r2SCAN+rVV10 predicts that tetragonal PaCs<sub>2</sub>OI<sub>5</sub> (I4mm, no. 107) has an energy above the hull (EAH) of 46 meV per atom, an energy of cohesion of 3.87 eV atom⁻¹, a crystal density of 4.81 g cm⁻³ and a formation enthalpy with spin-orbit coupling of -1.804 eV atom⁻¹. HSE06 + spin-orbit coupling predicts that electron carriers in monoclinic MoBa<sub>3</sub>O<sub>6</sub> (C2/m, no. 12) has a peak relaxation-time-normalized power factor at 300 K of 11 ×10¹⁰ W/(m K² s), a peak relaxation-time-normalized power factor at 600 K of 30 ×10¹⁰ W/(m K² s) and a peak relaxation-time-normalized power factor at 900 K of 42 ×10¹⁰ W/(m K² s).